Calculated properties

Formula & Symmetry & Functional & Remark & B/G & Speed of sound (longitudinal) [km s⁻¹] & Shear sound velocity [km s⁻¹] & Debye sound velocity v_D [km s⁻¹] & Debye temperature θ_D [K] & κ_min [W/(m·K)] \\
\hline
SmOs₂Si₂ & I4/mmm & r²SCAN & metallic, and in good metals electrons carry most of the heat & 1.76 & 5.06 & 2.87 & 3.20 & 370 & 0.91 \\
MnGa & R-3m & r²SCAN & metallic, and in good metals electrons carry most of the heat & 1.50 & 4.69 & 2.78 & 3.08 & 376 & 0.96 \\